Calculated properties

compound	symmetry	method	remark	result
CuZn₂O₃	Cm	PBEsol	-	cell volume (Z = 4) 279.0 Å³; volume per atom 11.62 Å³
Ca2MnAlO5	Ima2	r2SCAN	-	cell volume (36 atoms) 428.8 Å³; volume per atom 11.91 Å³
Cs₂Sb₂STe₃	P1	MACE-MPA-0 (machine-learned potential)	-	cell volume 373.2 Å³; number of formula units Z 1
Zr₃Mo₂Ga₃B	P6₃/mcm	r2SCAN	-	cell volume (Z = 2) 293.4 Å³; volume per atom 16.30 Å³
cubic trilithium bismuthide	-	HSEsol	-	cell volume 291.2 Å³; number of formula units Z 4; volume per atom 18.20 Å³
Mg2CuZn	P4/mmm	r2SCAN	-	cell volume 64.80 Å³; number of formula units Z 1; volume per atom 16.20 Å³
Mn₂FeGa	F4̄3m	LDA	doubtful	cell volume 175.4 Å³; number of atoms in the cell 16; volume per atom 10.96 Å³
CaGdNi₈B₂	P6/mmm	PBE+U	-	cell volume (12 atoms) 150.7 Å³